Fe7Ni5 [C2/m], double counting: fixed, bands: r2scan, kelvin: 300 by r2SCAN+DMFT at 300 K with a fixed double counting, paramagnetic → paramagnet's gap by DMFT 0.0 eV, paramagnet's largest lasting local moment along one axis by DMFT 1.90 μB, largest instantaneous local moment along one axis by DMFT 2.45 μB
Ac2O2(O2) [C2/m] by r2SCAN → formation energy -3.1 eV/atom
SrCaPd2Al6 [Amm2] by PET-OMat-S (machine-learned potential) → formation energy -0.5 eV/atom
MnCo7 [Fm-3m], +1% biaxial strain parallel to (001) by LAK → density of states within about 0.2 eV of the Fermi level 0.550 states/eV per atom, spin polarisation near the Fermi level -56.91 %, largest spin moment on one atom 3.301 μB
Ti3MoGa2 [P4/mmm] by PBEsol → density of states within about 0.2 eV of the Fermi level 0.572 states/eV per atom, shear modulus (Hill average) 51.57 GPa, Young's modulus (Hill average) 138.1 GPa, elastic constant C11 198.3 GPa, elastic constant C12 140.9 GPa, elastic constant C13 103.5 GPa
Fe5SiO8 [P21/c] by r2SCAN+U → largest atomic moment 3.88 μB, magnetisation 0.00 T, lead of parallel spins over the best other order -111 meV per magnetic atom
Sc6Bi2SbS3 [C2/m] by AM05 → density of states within about 0.4 eV of the Fermi level 0.548 states/eV per atom, energy of mixing from Sc2BiS and Sc2SbS in the R-3m structure 3.058 meV/atom
LaCuIn4 [Cmcm] by r2SCAN → absorption of a small sphere in water (400 to 700 nm) 13 μm²/μm³, absorption of a small sphere in water (700 to 1350 nm) 3.7 μm²/μm³
Rb2CuVI6 [C2] by r2SCAN+U+rVV10 → mean Bader charge (Rb) 0.85 e, mean Bader charge (Cu) 0.41 e, mean Bader charge (V) 1.41 e, mean Bader charge (I) -0.58 e
Na3Mg4InSi8O22F2 [P1] by r2SCAN+U, scaled to measurement → energy of Mn²⁺'s emission from r2SCAN+U 1.93 eV
Ca3SeS2 [P-3m1] by r2SCAN → isochoric specific heat at 298 K 0.530 J/(g K)
monoclinic HfO2(11-1) on a WSi2(001) substrate by r2SCAN+rVV10 (remark: an idealized interface; this method failed its lab check) → inverse interface capacitance with frozen ions -1.0 m²/F, added equivalent oxide thickness with frozen ions -0.3 Å